formula  symmetry  method  vibrational free energy (50 K) [meV/atom]  vibrational free energy (100 K) [meV/atom]  vibrational free energy (200 K) [meV/atom]  vibrational free energy (298 K) [meV/atom]  vibrational free energy (600 K) [meV/atom]  vibrational free energy (1000 K) [meV/atom]
Pt3O4  Pm-3n  r²SCAN  67  65  54  35  -59  -238
Ga2CaSb2O7  No. 155  r²SCAN  62  59  46  26  -74  -262
Rb2AgBr3  Pnma  r²SCAN+rVV10  13  2  -33  -81  -273  -587
CaNbO3  Pnma  r²SCAN  60  59  50  33  -56  -230
RuPrBa2O6  No. 12  r²SCAN  51  48  33  10  -100  -303
SnH5C2PO3  No. 9  r²SCAN+rVV10  183  181  173  160  99  -22
WBaO4  No. 141  r²SCAN  62  58  42  17  -94  -297
LaScGe  I4/mmm  r²SCAN  24  19  -4  -38  -188  -445
AgCr2S4  Fd-3m  r²SCAN  40  38  23  -1  -117  -330
AlGaMgS4  No. 82  r²SCAN  47  45  32  10  -97  -297
BeCd4Se5  No. 82  r²SCAN+rVV10  28  22  -2  -37  -187  -445
ZnAs2O4  No. 135  r²SCAN  61  59  48  28  -68  -251
PtK2S2  No. 71  r²SCAN  31  26  6  -26  -164  -407
Fe4SrBaO8  No. 162  r²SCAN+U  60  57  44  24  -77  -266
VBiSrO5  No. 2  r²SCAN  62  59  46  25  -75  -265
BaSr4Te5  I4/mmm  r²SCAN+rVV10  16  8  -22  -65  -241  -533